Within PBEsol, Si: silicon with 1 Cu and 2 H added, and 1 Si removed, in charge state −1, structure f639f9 is found to have an energy relative to the starting structure of 0.00 eV.